DFT results

When Ca6Mg5Ag (space group Cmmm) is calculated with r²SCAN, the CIELAB lightness is 81, the CIE a* is -1, the CIE b* is 1 and the C* is 2.
When HfVN2 (space group P-6) (on the lattice of NbVN2) is calculated with LDA, the DOS near EF (about ±0.4 eV) is 0.578 states/eV per atom.
We ran r2SCAN with HSE06 band edges on Te vacancy in Ag6W3O8(TeO3)4 (space group C2/c) (site 8f at 0.23 0.37 0.65, in equilibrium with the phases into which the crystal would decompose) and found that its charge-state +1 formation energy (EF at the VB maximum) is 3.88 eV, its charge-state 0 formation energy (EF at the VB maximum) is 4.49 eV, its charge-state -1 formation energy (EF at the VB maximum) is 5.15 eV, its charge-state -3 formation energy (EF at the VB maximum) is 7.40 eV and its charge-state -4 formation energy (EF at the VB maximum) is 8.82 eV.
When Rb2ThMo3O12 (space group C2/c) is calculated with r²SCAN, the nearest-neighbour Mo–O distance is 1.71 Å, the nearest-neighbour Th–O distance is 2.33 Å and the nearest-neighbour Rb–O distance is 2.85 Å.